| Formula | Symmetry | Case | lab value | Theory | Remark | Formation energy [eV per atom] |
|---|---|---|---|---|---|---|
| NaBrF$_6$ | R-3m, No. 166 | - | - | GGA-PBEsol | - | -1.5 |
| InGa5P6 | Pmm2 | - | - | r²SCAN | doubtful: it includes the strain energy of another functional's geometry | -0.5 |
| RhRu$_6$Ti | Fm-3m, No. 225 | - | - | revTPSS | - | -0.1 |
| NbHfS$_4$ | C2/m, No. 12 | - | - | r2SCAN+D3(BJ) | - | -1.5 |
| silver(I) cyanide (AgCN) | P6mm, No. 183 | - | AgCN (R3m): formation enthalpy = 146 kJ/mol (298 K) | RPA@r2SCAN | - | 0.5 |
| Ni$_6$Pt$_2$Fe$_6$CoMn | Cm, No. 8 | - | - | HSE | doubtful: it includes the strain energy of another functional's geometry | -0.2 |
| SnPuCsCl$_6$ | C2, No. 5 | - | - | r2SCAN+rVV10 | - | -2.0 |
| GaCu$_2$Pd$_4$Y | R-3m, No. 166 | - | - | LDA | doubtful: it includes the strain energy of another functional's geometry | -0.5 |
| Ga$_3$Zn$_4$Ba$_2$Ge | P-4m2, No. 115 | - | - | r²SCAN | - | -0.4 |
| RhZn2Ga | P4/mmm | - | - | PET-MAD-S 1.6 (machine-learned potential) | - | -0.4 |
| SbPSSe$_2$ | Cm, No. 8 | - | - | r2SCAN+D3(BJ) | - | -0.1 |
| Na2SrGeS4 | R3c | - | - | r2SCAN+D4 | - | -1.4 |
| ScZr2Bi | I-4 | - | - | r2SCAN+rVV10 | - | -0.4 |
| Pb$_3$Zr$_5$Sb | P6$_3$/mcm, No. 193 | - | - | r²SCAN | - | -0.5 |
| MgCdSe2 | P-4m2 | - | - | HSE06+D3 | - | -1.0 |
| NpTaO5 | C2/c | - | - | r2SCAN+U | - | -3.2 |
| ZnAu$_2$Na$_6$ | C2/m, No. 12 | - | - | r²SCAN | - | -0.2 |
| AuNiPd$_6$ | P4/mmm, No. 123 | moments aligned ferromagnetically | - | r²SCAN | - | 0.0 |
| Ga$_2$Cu$_4$Sc$_3$ | P-3m1, No. 164 | - | - | r²SCAN | - | -0.4 |
| IrNi$_2$Eu$_2$ | Immm, No. 71 | - | - | r²SCAN | - | -0.3 |
| KLaZr2O6 | P4/mmm | - | - | GGA-PBEsol | - | -3.3 |
| NaPb2VF8 | P-1 | - | - | r2SCAN+U | - | -2.8 |
| AlSbSe$_3$ | Cmc2$_1$, No. 36 | - | - | r2SCAN+rVV10 | - | -0.6 |
| Sb$_4$As$_2$S$_3$ | P-3m1, No. 164 | - | - | HSE06+D3 | - | -0.1 |
| Sr3Pt2Ge4 | C2/m | - | - | r²SCAN | - | -0.8 |
| Au$_5$Cu$_5$La$_2$ | Pmmm, No. 47 | - | - | r²SCAN | - | -0.4 |
| HfPd$_2$Ge$_2$ | I4/mmm, No. 139 | - | - | MS0 | - | -0.6 |
| ZnIrNi$_2$Sc$_4$ | R-3m, No. 166 | - | - | r²SCAN | - | -0.6 |
| ZnHgS$_2$ | Pna2$_1$, No. 33 | - | - | r²SCAN | - | -0.6 |
| α-silver gallate | R-3m, No. 166 | - | - | r2SCAN+D3 | - | -1.4 |
| Al$_3$AsSb$_2$ | P3m1, No. 156 | - | - | PET-OMat-S (machine-learned potential) | - | -0.2 |
| VNpNaCl$_6$ | P-31c, No. 163 | - | - | r2SCAN+U+rVV10 | - | -2.0 |